DFT results

Within DFT-r2SCAN, monoclinic Na₂Cu₂ZrS₄ (sodium copper zirconium sulfide) (C2/m, #12) is found to have an electron effective mass m* of 0.51 m0. Within DFT-HSE06, rhombohedral AgAsO₃ (R-3, #148) is found to have a theoretical E_g of 2.2 eV. orthorhombic intermetallic YNiAl₂ (Cmcm, #63) was studied in r2SCAN+D3, where its atomic volume equals 17 Å3/atom. TbPdAs (Pnma) was studied in DFT-r2SCAN, where its density of states at the Fermi level equals 0.016 per eV per atom. monoclinic Sr₅Ca₃Si₄ (strontium calcium silicide) (Pm, #6) was studied in DFT-r2SCAN, where its energy spacing of the two uppermost valence bands equals 0.02 eV. Within DFT-r2SCAN, TiMnGaC (P-3m1) is found to have a density of states at the Fermi level of 0.26 per eV per atom. Within DFT-r2SCAN, RbK3(O2)4 (I4/mmm) is found to have a theoretical smallest direct gap of 0.41 eV. Within DFT-r2SCAN, tetragonal YSc₂MgN (yttrium scandium magnesium nitride) (P4/mmm, #123) is found to have a plasma energy ħω_p of 2.00 eV, a root mean square (RMS) electron velocity on the Fermi surface of 1.96 ×10⁵ m/s, a λ × ρ_0 of 27.2 ×10⁻¹⁶ Ω m², a lowest Drude plasma frequency of 1.86 eV, a maximum plasma frequency of 2.07 eV and a ρ × λ (best axis) of 25.4 ×10⁻¹⁶ Ω m². Within DFT-r2SCAN, cubic intermetallic TiVMoGa (F-43m, #216) is found to have a 4s orbital population per Ga atom (occupied states) of 1.1, a centroid of the occupied Ga 4s PDOS (E_F = 0) of -7.55 eV, a 4p orbital population per Ga atom (occupied states) of 2.6 and a centroid of the occupied Ga 4p PDOS (E_F = 0) of -3.13 eV. orthorhombic ZrNbP (zirconium niobium phosphide) (Pnma, #62) was studied in DFT-r2SCAN (remark: metallic, and in good metals electrons carry most of the heat), where its Wiedemann–Franz estimate of κ_e at T = 300 K equals 20 W m⁻¹ K⁻¹, its ratio of bulk to shear moduli (K/G) equals 1.68, its v_l equals 6.81 km/s, its shear wave velocity equals 3.92 km/s, its average sound velocity equals 4.35 km/s, its θ_Debye equals 503 K and its κ_min equals 1.2 W m⁻¹ K⁻¹. A Sb vacancy (V_Sb) in α-silver antimony sulfide (C2/c, #15) (in the growth that favours it most) was studied in r2SCAN with HSE06 band edges (remark: further charges may be stable), where its defect formation enthalpy with the Fermi energy at midgap equals 0.94 eV. Within r2SCAN with HSE06 band edges, a Sb vacancy (V_Sb) in monoclinic Zn₂Li₃SbO₆ (C2/m, #12) (in the growth that favours it most) is found to have a formation energy in the -1 charge state with the Fermi level at the valence band maximum of 8.24 eV, a formation energy in the -4 charge state with the Fermi level at the valence band maximum of 14.40 eV and a formation energy in the -5 charge state with the Fermi level at the valence band maximum of 17.14 eV.